Calculations on F_i diffusion in zircon-type hafnium orthosilicate (q = -1) with RPA+ on r²SCAN's orbitals (remark: this method missed its lab check) yield an energy barrier to migration along [0 0 1] of 0.05 eV.

Calculations on half-Heusler TiPdSn in F-43m with r2SCAN (remark: signs depend on the cell's orientation) yield a clamped-ion electro-optic coefficient r41 of -0.25 pm/V.

With r²SCAN+rVV10, we obtain for Sr2NiCu in P6_3/mmc, No. 194 a ρ of 4.20 g/cm3, an energy relative to the most stable decomposition products of 24 meV atom⁻¹, a cohesive energy (E_coh) of 3.24 eV/atom and a D(EF) of 0.80 per eV per atom.

With r²SCAN+rVV10, we obtain for the (11-20) face of ZnInAsTe in R3m, No. 160 a surface energy per unit area of 0.58 J/m^2.

With r²SCAN+rVV10, we obtain for Ga2TaSe5 in C2, No. 5 a highest magnetic moment on any atom of 0.38 μ_B and a saturation magnetic polarisation Js of 0.00 T.

Calculations on α-strontium orthophosphate with revTPSS yield a ΔEf of -2.95 eV/atom. Experiment gives it a formation enthalpy of -987.3 kcal/mol (298 K).

Calculations on holes in lapieite (CuNiSbS3) with HSE06 with spin–orbit coupling yield a maximum S²σ/τ at 300 K for abs(S) ≥ 100 μV/K of 14 ×10¹⁰ W/(m K² s).

Calculations on a Na dopant on a Sn site in TlI-type tin(II) sulfide with a hydrogen-like model (on r²SCAN+rVV10's band mass) (remark: a hydrogen-like estimate) yield a defect acceptor level above the VBM (DD-RSH-CAM) of 0.00 eV and a distance of the deepest charge transition level from the closer band edge, calculated with DD-RSH-CAM of 0.00 eV.

With r2SCAN, we obtain for CsPr(SO4)2 (cesium praseodymium sulfate) in Pnna, No. 52 (at a temperature of 300 K) a lattice contribution to the thermal conductivity along a within one grain of size 100 nm of 0.90 W/(m K), a b-axis lattice thermal conductivity of a single 100 nm grain of 0.44 W/(m K) and a phonon thermal conductivity in the c direction inside one 100 nm grain of 1.1 W/(m K).

Calculations on Te67As33 glass with r²SCAN with HSE06's shift (remark: a learned potential made the glass; this method failed a lab check: Tauc gap, between like materials) yield a calculated Tauc-plot optical bandgap of 0.712 eV.

With r²SCAN+rVV10, we obtain for Rb2AuCd in R3m, No. 160 a B0 of 9 GPa.

With r²SCAN+rVV10 shifted to the HSE06 gap, we obtain for Ba2Zn2P3 in C2/m, No. 12 a calculated E_onset − Eg of 0.38 eV, a lowest photon energy with direct absorption coefficient α_dir ≥ 10 μm⁻¹ of 2.06 eV, an α at 589 nm (direct transitions only) of 11 per μm and an ideal solar cell efficiency for a 0.5 μm thick absorber with direct absorption only of 14.2 %.

With PBEsol+DMFT, we obtain for BaSrCrTaO6 in F-43m, No. 216 (at 4 GPa) (remark: not the ground state) a calculated energy gap of 2.83 eV.

Calculations on Cs2RaO2 in R-3m with r²SCAN+rVV10 yield a shear modulus of 9 GPa and a Young's modulus of 23 GPa.

With r2SCAN, we obtain for Zr4NiPd in P4/mcc, No. 124 an unscreened Drude plasma frequency ħω_p of 2.57 eV, a first (lowest) plasmon energy of 15.65 eV, a quasi-static Q_LSPR (−ε1/ε2) at 633 nm of 0.40, a solar absorptance of an opaque sample of 35 %, a visible light transmittance of a 10 nm film of 24 % and a width of the photon-energy range with hyperbolic dispersion of 0.00 eV.

Calculations on TiTa5Mn6C2 in I4_1md, No. 109 with r2SCAN yield a shear modulus of 128 GPa and a Young's modulus of 300 GPa.